Calculated properties

[MACE-MPA-0 (machine-learned potential)] MnFePtNi in #44: unit cell volume = 104.2 Å³, number of formula units Z = 2